Simulation summary

With PBEsol+DMFT, we obtain for Co3AlNi4 (space group P2/m) a γ of 99.68 mJ/(mol K²).